Computed values

Crystal; Space group; Method; Compression modulus [GPa]; lab value
VNi2Al3; P4/mmm; r²SCAN; 145; -
Hg2CuBSe4; I-4, #82; r2SCAN+rVV10; 71; -
TaTi4C3N2; I4/mmm, #139; r²SCAN; 293; -
NbCs3Cl8; P6_3mc, #186; r2SCAN+rVV10; 14; -
lithium niobate; C2/c, #15; r²SCAN; 77; LiNbO3 (trigonal, R3c): bulk modulus = 117.38 GPa (single crystal, 298 K, Hill average of single-crystal constants, adiabatic, ultrasonic pulse)
Pt3ScSr2As4; P-4m2, #115; r²SCAN; 97; -
Al2Zn3S6; R3, #146; r2SCAN+rVV10; 56; -
La2Be2O5; C2/c; r²SCAN; 153; -
ScMg2PN4; Pmn2_1, #31; r²SCAN; 154; -
iron orthosilicate; Pnma, #62; HSEsol; 148; bulk modulus = 132 GPa (fayalite (olivine), single crystal, 300 K, isothermal, K' fixed at 4, to 14.0 GPa, natural crystal with minor Mn and Mg, high-pressure X-ray diffraction)
neodymium scandate; Pnma, #62; revPBE; 149; -
PrSF; P4/nmm; r²SCAN; 105; -
silver aluminum selenide; P4_2/m, #84; PBEsol; 11; -
AlFe14Si; P4/mmm, #123; r²SCAN; 171; -
Ca2Ta2O7; C2/m; r²SCAN; 97; -
AlZrHfSc; Pmmm, #47; r²SCAN; 92; -